{"compound": "LaCrGeO5", "space_group": "Pbam", "method": "r²SCAN+U", "ratio of bulk to shear moduli (K/G)": 2.28, "longitudinal wave speed c_L [km/s]": 6.94, "v_t [km/s]": 3.65, "v_m [km/s]": 4.08, "Debye temperature [K]": 531, "minimum phonon thermal conductivity [W/mK]": 1.5}
{"compound": "GdNiAl2", "space_group": "Cmcm", "method": "DFT (r2SCAN)", "G [GPa]": 54, "Young's modulus E [GPa]": 135}
{"compound": "Sr2BiNiO6", "space_group": "No. 87", "method": "r²SCAN+U shifted to the HSE06 gap", "theoretical E_onset − E_g [eV]": 0.92, "lowest photon energy with direct absorption coefficient α_dir ≥ 10 μm⁻¹ [eV]": 1.87, "589 nm absorption coefficient due to k-conserving transitions [per μm]": 24, "ideal solar cell efficiency for a 0.5 μm thick absorber with direct absorption only [%]": 10.2}
{"compound": "CoInGa2O6", "space_group": "No. 15", "method": "r²SCAN+U shifted to the HSE06 gap", "refractive index for 589 nm light polarised at an angle of 20° to the a-axis": 1.99, "principal refractive index at 589 nm (14° from b)": 2.00, "refractive index at 589 nm at 25° to the c axis": 2.25}
{"compound": "MgNiO3", "space_group": "No. 62", "system": "(100) slab, 5.1 Å thick", "method": "hybrid DFT (HSE06)", "remark": "doubtful: this k-mesh is coarse for a metal", "surface electron affinity (EA) [eV]": 5.69}
{"compound": "SrMgCu2", "space_group": "No. 160", "method": "HSEsol", "theoretical bandgap energy [eV]": 0.00}
{"compound": "C15 GdPt2", "method": "DFT-PBEsol", "EPC constant λ for minority-spin electrons": 0.15, "transport e-ph coupling strength of minority-spin electrons": 0.16}
{"compound": "TmPdAl", "space_group": "No. 62", "method": "DFT (r2SCAN)", "unscreened free-electron (Drude) plasma energy [eV]": 3.83, "minimum unscreened ħω_p over polarizations [eV]": 3.00, "lowest plasmon energy [eV]": 14.57, "localized surface plasmon resonance quality factor −ε_1/ε_2 at 633 nm": 0.22, "solar-weighted absorptance of an optically thick sample [%]": 39, "visible light transmittance of a 10 nm film [%]": 24}
{"compound": "ScPd2In7", "space_group": "No. 139", "method": "DFT (r2SCAN)", "bulk elastic modulus [GPa]": 78}
{"compound": "RbNaAl2Br8", "space_group": "R-3", "method": "r²SCAN+rVV10", "first-neighbor distance r(Al–Br) [Å]": 2.30, "first-neighbor distance r(Na–Br) [Å]": 2.96, "first-neighbor distance r(Rb–Br) [Å]": 3.75}
{"compound": "Mo2N", "space_group": "I41/amd", "measured": "Mo2N (fcc, Fm-3m): Young's modulus 401 GPa (film, nanoindentation)", "method": "DFT (r2SCAN)", "G [GPa]": 94, "Young's modulus E [GPa]": 257}
{"compound": "Ca2Au3Zn4Ga", "space_group": "No. 115", "method": "DFT (r2SCAN)", "theoretical bandgap energy [eV]": 0.00}